DFT results

With PBE, we obtain for cubic intermetallic Nb4ReOs3 [Im-3m, #229] a unit cell volume of 259.7 Å³ and a number of atoms in the cell of 16.

Calculations on trigonal Ba2CoO2S2Zn [P3m1, #156] with r2SCAN yield a unit cell volume (Z = 1) of 169.1 Å³ and a volume per atom of 21.14 Å³.

Calculations on tetragonal GeSnTe2 [P4/mmm, #123] with PBEsol yield a volume of the conventional unit cell of 113.2 Å³, a number of formula units Z of 1 and a volume per atom of 28.31 Å³.

Calculations on tetragonal dysprosium iron germanide (DyFe2Ge2) [I4/mmm, #139] with PBE yield a unit cell volume of 162.3 Å³ and a number of atoms in the cell of 10.

With PBEsol, we obtain for Pt5Co2Sn [I4/mmm] a unit cell volume (Z = 2) of 232.5 Å³ and a volume per atom of 14.53 Å³.

With r2SCAN, we obtain for cubic Ba4LiO12Sb3 [Im-3m, #229] a unit cell volume (40 atoms) of 559.2 Å³ and a volume per atom of 13.98 Å³.

With mBEEF, we obtain for tetragonal lead mercury zinc sulfide (PbHg2ZnS4) [I-42m, #121] a conventional cell volume of 422.5 Å³ and a number of formula units Z of 2.

Calculations on trigonal intermetallic Lu2ScGa9 [P-3m1, #164] with PBE yield a conventional cell volume (12 atoms) of 221.1 Å³.